Sc4MgCu (P4/mmm); r²SCAN; magnitude of e²qQ/h at the Cu site 2.21 MHz; highest nuclear quadrupole resonance frequency of copper 1.11 MHz